Computed values

orthorhombic HfTaSi [No. 46] was studied in DFT-PBE, where its calculated energy band gap equals 0.00 eV.